Computed values

V₄GaSiN₂ [P-6m2, hexagonal]; DFT (r2SCAN); electrons per atom (filled shells, Si 3p): 2.8; band centre from the Fermi level (filled shells, Si 3p): -4.41 eV; electrons per atom (filled shells, N 2p): 4.1; band centre from the Fermi level (filled shells, N 2p): -6.36 eV
ScCoSn [Cmcm]; DFT (r2SCAN); electrons per atom (filled shells, Sn 5p): 3.2; band centre from the Fermi level (filled shells, Sn 5p): -3.10 eV
Na₂PbPaCl₈ [P2/m, monoclinic]; r2SCAN+rVV10; electrons per atom (filled shells, Cl 3p): 5.4; band centre from the valence band top (filled shells, Cl 3p): -3.75 eV
BaLaPt₈B₂ [P6/mmm, hexagonal]; DFT (r2SCAN); electrons per atom (filled shells, Ba 5p): 5.9; band centre from the Fermi level (filled shells, Ba 5p): -13.06 eV; electrons per atom (filled shells, La 5d): 1.9; band centre from the Fermi level (filled shells, La 5d): -3.03 eV; electrons per atom (filled shells, La 4f): 0.2; band centre from the Fermi level (filled shells, La 4f): -1.95 eV
Sc₃Ag₂Al [P4/mmm, tetragonal]; DFT (r2SCAN); electrons per atom (filled shells, Sc 3d): 1.9; band centre from the Fermi level (filled shells, Sc 3d): -1.76 eV; electrons per atom (filled shells, Ag 4d): 9.7; band centre from the Fermi level (filled shells, Ag 4d): -5.38 eV; electrons per atom (filled shells, Al 3p): 2.6; band centre from the Fermi level (filled shells, Al 3p): -2.42 eV
LaYRhPd [F-43m, cubic]; DFT (r2SCAN); electrons per atom (filled shells, La 5d): 2.2; band centre from the Fermi level (filled shells, La 5d): -2.61 eV; electrons per atom (filled shells, La 4f): 0.2; band centre from the Fermi level (filled shells, La 4f): -2.24 eV; electrons per atom (filled shells, Y 4d): 1.9; band centre from the Fermi level (filled shells, Y 4d): -2.38 eV
PdCu₅Zn₄ [C2/m, monoclinic]; DFT (r2SCAN); electrons per atom (filled shells, Pd 4d): 9.6; band centre from the Fermi level (filled shells, Pd 4d): -3.48 eV; electrons per atom (filled shells, Cu 3d): 9.8; band centre from the Fermi level (filled shells, Cu 3d): -3.23 eV; electrons per atom (filled shells, Zn 3d): 10; band centre from the Fermi level (filled shells, Zn 3d): -7.73 eV
TiNi₂Ga₂ [Pmmn, orthorhombic]; DFT (r2SCAN); electrons per atom (filled shells, Ti 3d): 2.9; band centre from the Fermi level (filled shells, Ti 3d): -2.19 eV; electrons per atom (filled shells, Ni 3d): 8.8; band centre from the Fermi level (filled shells, Ni 3d): -2.34 eV; electrons per atom (filled shells, Ga 4s): 1.2; band centre from the Fermi level (filled shells, Ga 4s): -6.91 eV